First-principles data

We ran PBEsol on Cu2GeSTe3Zn [Aem2] and found that its unit cell volume (Z = 4) is 781.1 Å³.
When Bi3S2SbSeTe3 [Cm] is calculated with PET-MAD-S 1.6+D3(BJ) (machine-learned potential), the cell volume V is 613.2 Å³ and the number of atoms in the cell is 20.
We ran r2SCAN on Sc8PdIn3 [P63mc] and found that its unit-cell volume is 540.2 Å³ and its number of atoms in the cell is 24.
We ran r2SCAN on Bi3Cu4Rb [P4/mmm] and found that its cell volume V (Z = 1) is 188.6 Å³.
When Ti3Rh2Pd [P4/mmm] is calculated with r2SCAN, the conventional cell volume (6 atoms) is 90.44 Å³.
When BiCa2O6Sc [P4/mmm] is calculated with LDA, the unit cell volume is 134.3 Å³, the number of formula units Z is 1 and the volume per atom is 13.43 Å³.
We ran PET-MAD-S 1.6 (machine-learned potential) on BaO6SrZr2 [Imm2] and found that its volume of the conventional unit cell is 287.5 Å³ and its number of formula units Z is 2.
We ran PET-OMAD-S (machine-learned potential) on rhombohedral germanium selenide and found that its unit cell volume (hexagonal axes, Z = 3) is 132.0 Å³.
We ran optB88-vdW on 3R-TaS2 [R3m] and found that its volume of the unit cell (hexagonal axes) is 177.8 Å³ and its number of atoms in the cell is 9.
We ran MS-B86bl on Ge3Si2Zr [P3m1] (remark: doubtful: the cell isn't fully relaxed) and found that its unit-cell volume is 286.4 Å³ and its number of formula units Z is 2.
When FH2Na2Rb [I4/mmm] is calculated with optB88-vdW, the unit cell volume is 210.3 Å³ and the number of formula units Z is 2.
We ran PBEsol on L12 zirconium trialuminide [Pm-3m] and found that its unit cell volume (4 atoms) is 67.58 Å³.
When Ge3Si5 [R3m] is calculated with PET-OMAD-S (machine-learned potential), the volume of the conventional unit cell (hexagonal axes) is 501.8 Å³, the number of formula units Z is 3 and the volume per atom is 20.91 Å³.
When Ta6RuGa [Pm-3] is calculated with r2SCAN, the cell volume is 136.1 Å³ and the number of atoms in the cell is 8.
We ran PBEsol on BrCa2P [R-3m] and found that its unit-cell volume (hexagonal axes) is 314.6 Å³, its number of atoms in the cell is 12 and its volume per atom is 26.22 Å³.
When D023 hafnium trialuminide is calculated with r2SCAN+D3, the unit cell volume is 265.6 Å³ and the number of atoms in the cell is 16.
We ran r2SCAN on Ba2LaNbO6 [I4/m] and found that its unit-cell volume (20 atoms) is 323.4 Å³.
When low-temperature germanium disulfide [Fdd2] is calculated with PBE (remark: it relaxed far from the starting structure), the cell volume (Z = 24) is 2135 Å³ and the volume per atom is 29.65 Å³.
We ran r2SCAN on AlHPd3 [P4/mbm] and found that its unit-cell volume (10 atoms) is 121.5 Å³.
When IrRh [R-3m] is calculated with r2SCAN, the cell volume (hexagonal axes) is 83.70 Å³ and the number of atoms in the cell is 6.
When CePtSn [Pnma] is calculated with r2SCAN, the cell volume V (Z = 4) is 280.4 Å³ and the volume per atom is 23.37 Å³.
When Ca2La2Zn [Cmcm] is calculated with r2SCAN+SOC, the volume of the unit cell is 680.8 Å³, the number of atoms in the cell is 20 and the volume per atom is 34.04 Å³.
We ran r2SCAN on Cd3MgO8SiSn [R3m] and found that its unit cell volume (hexagonal axes) is 514.1 Å³ and its number of atoms in the cell is 42.
We ran vdW-DF3-opt1 on cristobalite-type BPO4 [I-4] and found that its cell volume (Z = 2) is 124.7 Å³.
We ran PBEsol on Nb2V6SiGe3 [C2] and found that its cell volume (24 atoms) is 345.1 Å³ and its volume per atom is 14.38 Å³.
We ran r2SCAN on Nb3GeC [Cmcm] and found that its unit cell volume is 294.9 Å³ and its number of atoms in the cell is 20.
When S3TeZn4 [Amm2] is calculated with OFR2, the volume of the unit cell is 340.9 Å³, the number of atoms in the cell is 16 and the volume per atom is 21.31 Å³.
When As4Ga3In [Cm] is calculated with PBE+D3(BJ), the volume of the conventional unit cell is 396.8 Å³ and the number of atoms in the cell is 16.
We ran HSE06 on HgSeSn [P3m1] and found that its unit cell volume (3 atoms) is 89.67 Å³.
We ran PBE on Cu3NdNi6Zn2 [P63/mmc] and found that its unit-cell volume is 323.8 Å³, its number of formula units Z is 2 and its volume per atom is 13.49 Å³.
When GeSi [Cm] is calculated with PET-OMAD-S (machine-learned potential), the unit cell volume is 509.1 Å³, the number of formula units Z is 12 and the volume per atom is 21.21 Å³.
We ran PBEsol on Heusler Ag2LiSn and found that its unit cell volume is 280.7 Å³ and its number of formula units Z is 4.